Formula, Space group, Functional, Remark, Result
wurtzite-stannite Cu2S4SnZn, -, PET-OMAD-S (machine-learned potential), -, cell volume (Z = 2) 310.3 Å³
I5InSi, C2/c, r2SCAN+rVV10, -, cell volume (Z = 8) 2346 Å³; volume per atom 41.89 Å³
La3Mn4Sn4, Immm, r2SCAN, -, cell volume (Z = 2) 546.0 Å³
cubic SnTe, -, PBEsol, -, cell volume (Z = 4) 249.0 Å³
C8CoN32Si15, P1, r2SCAN, -, cell volume 734.7 Å³; number of formula units Z 1; volume per atom 13.12 Å³
Rh2CuAl, P2/m, PBEsol, -, cell volume 52.36 Å³; number of atoms in the cell 4
CaHfO, P-3m1, r2SCAN, -, cell volume (Z = 26) 1310 Å³
orthorhombic FeLaO3, -, RPBE, -, cell volume 255.4 Å³; number of formula units Z 4
GeSi6Sn, P1, r2SCAN, -, cell volume 526.9 Å³; number of formula units Z 3; volume per atom 21.95 Å³
Mn2AlB2 MAB phase, Cmmm, r2SCAN, -, cell volume 89.09 Å³; number of atoms in the cell 10
O4VW, Pmn21, r2SCAN, doubtful, cell volume (Z = 2) 137.5 Å³
Cd2HgS5Zn2, R3m, PBEsol, -, cell volume (hexagonal axes) 676.4 Å³; number of formula units Z 3